DFT results

r²SCAN predicts that rhombohedral SrMnF6 in R-3 (remark: the magnetic order is undecided) has a net magnetic moment μ of 0.38 Bohr magnetons per atom. r²SCAN predicts that tetragonal Y4ScSe5 in I4/m has an ε2^inter(0.5 eV) of 12, an ε2^inter(0.75 eV) of 4.7, an ε2^inter(1 eV) of 3.2, an ε2^inter(1.25 eV) of 2.6, an ε2^inter(1.5 eV) of 2.4 and an ε2^inter(2 eV) of 2.1. r²SCAN gives monoclinic Pd8Al2Ge in C2/m a real part of the relative permittivity at 633 nm of -5.3 and an imaginary part of the dielectric constant at a wavelength of 633 nm of 17. r²SCAN gives monoclinic Pd3InSn2 in P21/m an orbital-resolved DOS at EF for Pd 4d (eV⁻¹ per Pd atom) of 0.16, an orbital-resolved DOS at EF for In 5s (eV⁻¹ per In atom) of 0.090, an orbital-resolved DOS at EF for In 5p (eV⁻¹ per In atom) of 0.23, an orbital-resolved DOS at EF for Sn 5s (eV⁻¹ per Sn atom) of 0.071 and an orbital-resolved DOS at EF for Sn 5p (eV⁻¹ per Sn atom) of 0.30. r²SCAN gives tetragonal CdZnGe2P4 in I-4 a Cd 4d orbital occupancy per atom of 10, a centroid of the occupied Cd 4d PDOS (E_VBM = 0) of -8.39 eV, a Zn 3d orbital occupancy per atom of 10, a centroid of the occupied Zn 3d PDOS (E_VBM = 0) of -6.87 eV, a Ge 4s orbital occupancy per atom of 1.3 and a centroid of the occupied Ge 4s PDOS (E_VBM = 0) of -9.94 eV. r²SCAN gives trigonal Ir2Al2Ge in P-3m1 a calculated VBM–CBM gap of 0.00 eV. r²SCAN+rVV10 predicts that orthorhombic AuSO4 in Pbca has an E_hull of 0.0 meV per atom, an energy of cohesion of 3.99 eV per atom, a ρ of 5.63 g/cm3 and a heat of formation with spin-orbit effects included of -0.948 eV per atom. r²SCAN+U gives tetragonal Ba2CuMoO6 in I4/mmm an AFM ordering temperature (TN) of 41 K, a TMF of 85 K, a Weiss temperature of -92 K, a spin-wave bandwidth of 46 meV and a fastest spin-wave speed of 38 km/s. r²SCAN + SOC predicts that trigonal Ag2InGaO4 in P-3m1 (remark: The undoped crystal's own electrons and holes change the coefficient by 10 μV/K or more up to 10¹⁸ per cm³ at 600 K and up to 10¹⁹ at 900 K, and the second set's often at heavier doping and lower temperature too. Those values, of which some even have their sign reversed, hang on the gap, and on giving electrons and holes the same relaxation time. r2SCAN usually makes a gap too narrow. HSE06 gives these bands a gap of 1.74 eV) has an intrinsic carrier conc. (T = 600 K) of 4.8e+16 per cm³ and an intrinsic carrier conc. (T = 900 K) of 1.2e+18 per cm³. r²SCAN gives hexagonal Ti6BeSb2 in P-62m a Drude plasma energy ħΩ_p of 2.27 eV, an rms electron group velocity at EF of 2.40 ×10⁵ m/s, a ρ0 × λ of 23.5 ×10⁻¹⁶ Ω m², a smallest principal plasma frequency of 1.41 eV, a max. plasma freq. of 3.38 eV and an electrical resistivity times electron mean free path (ρ·λ) for transport along the best axis of 10.3 ×10⁻¹⁶ Ω m². r²SCAN+rVV10 gives monoclinic C8H12N2O6 in P21/c an average Bader volume of C of 7.1 Å3, an average Bader volume of H of 5.5 Å3, an average Bader volume of O of 16.9 Å3 and an average Bader volume of N of 13.2 Å3. r²SCAN gives GdWO4I in C2/m an EFG tensor eigenvalue Vzz for Gd of 7.66 ×10²¹ V/m², an EFG asymmetry parameter η at the Gd site of 0.34, a Gd quadrupolar coupling magnitude of 235 MHz, a highest NQR transition frequency for Gd of 120 MHz, an EFG tensor eigenvalue Vzz for W of 18.8 ×10²¹ V/m² and an EFG asymmetry parameter η at the W site of 0.35. r²SCAN+rVV10 gives trigonal KLi2AcSb2 in P-3m1 a Li quadrupolar coupling magnitude of 0.238 MHz, a highest NQR transition frequency for Li of 0.119 MHz, an EFG tensor eigenvalue Vzz for Ac of -0.10 ×10²¹ V/m², an EFG asymmetry parameter η at the Ac site of 0.00, an EFG tensor eigenvalue Vzz for Sb of 2.49 ×10²¹ V/m² and an EFG asymmetry parameter η at the Sb site of 0.00. r²SCAN predicts that trigonal Ba3Gd2IrO9 in P-3m1 has a depth of the opposite-spin VBM below the overall VBM of 0.07 eV and an energy of the other spin channel's band edge above the conduction band minimum of 3.55 eV. r²SCAN predicts that monoclinic BeMg3SeTeS2 in Cm has an electron band mass of 0.29 m_0. r²SCAN gives monoclinic K4Pt2S2TeSe in Cm an elastic-constant Debye temperature TD of 197.9 K. HSE gives orthorhombic NbVN2 in Pmm2 (2 + 2 superlattice) an average DOS within approximately ±0.4 eV of the Fermi level of 0.108 states/eV per atom. HSE gives ReO2Cl3 in Pnnm a calculated minimum vertical gap between the valence and conduction bands of 3.11 eV, a calculated fundamental gap including spin–orbit effects of 3.04 eV and a calculated Eg^dir (with SOC) of 3.05 eV. r²SCAN+rVV10 predicts that BaYCuTe2Se in Cmcm (at 300 K) has a lattice component of thermal conductivity (κl) of 2.0 W m⁻¹ K⁻¹, an isotopically pure lattice thermal conductivity of 2.0 W m⁻¹ K⁻¹, a polycrystalline lattice thermal conductivity (100 nm grain size) of 1.5 W m⁻¹ K⁻¹, a phonon thermal diffusivity of 1.4 mm²/s, a volumetric specific heat at constant volume of 1.41 MJ/(m³ K) and a heat-capacity-weighted mean anharmonic linewidth relative to frequency (%) of 5.2. r²SCAN+rVV10 with HSE06 band edges predicts that P42/nmc ZrO2(001) on I-42d SiO2(110) has a ΔEv (film relative to the substrate) of 0.82 eV and a ΔEc (film relative to the substrate) of -1.31 eV. r²SCAN+rVV10 predicts that monoclinic CaAl2O4 in P21 has a min. optical phonon freq. of 91 cm⁻¹, a highest zone-centre vibrational frequency including the LO shift of 949 cm⁻¹, a total width Δω of the hyperbolic spectral ranges of 437 cm⁻¹ and an ω_min of the polar optical modes of 91 cm⁻¹. PET-MAD-S 1.6+D3(BJ) (machine-learned potential) predicts that orthorhombic CTe2 in Pbcn has a mean atomic volume of 33.2 A^3/atom. DFT-LDA gives Rb2LiAlF6 in Fm-3m a mean atomic volume of 12.3 A^3/atom. r²SCAN predicts that TaV2Ru in F-43m has a Drude plasma energy ħΩ_p of 4.92 eV, an rms electron group velocity at EF of 5.02 ×10⁵ m/s, a ρ0 × λ of 10.9 ×10⁻¹⁶ Ω m² and a charge-current spin polarization Pj of -46 %. r²SCAN gives Cu2ZnIn2S5 in Cm a C44 of 37.6 GPa, a C55 of 36.0 GPa, a C66 of 17.9 GPa, a C15 of -3.2 GPa, a C25 of -6.5 GPa and a C35 of 11.3 GPa. r²SCAN+U gives MnRuO4 in I41md (at 300 K) a median phonon mean free path for heat conduction of 68 nm, a median phonon group velocity (heat-carrying modes) of 4.1 km/s and a median heat-carrier lifetime of 15 ps. SCAN+rVV10 predicts that NbN in P-62m (remark: doubtful: it includes the strain energy of another functional's geometry) has a ΔHf of -1.41 eV per atom. Measurements on NbN (hexagonal) find a formation enthalpy of -56.8 kcal/mol. r²SCAN+SOC predicts that monoclinic AuCu7Sn8 in P2/m has an average DOS within approximately ±0.4 eV of the Fermi level of 0.316 states/eV per atom. r²SCAN predicts that Ca3AlP3 in Pnma has an electron band mass of 0.40 m_0. HSE06 with spin-orbit coupling where it matters, at 300 K gives rock-salt MgSe an electron density-of-states effective mass (HSE06) of 0.62 m_0. phonons at Γ and the response to a field (r²SCAN+rVV10) predicts that orthorhombic K2ZnSe2 in Ibam has a static relative permittivity supplied to AMSET of 7.6 and an effective polar optical phonon energy ħω_po of 23 meV. PBE0 gives a defect pair of hafnium substituting for aluminum and yttrium substituting for aluminum in 2H-AlN an ε(0/+) − Ev of 4.91 eV and an ε(-/0) − Ev of 5.56 eV.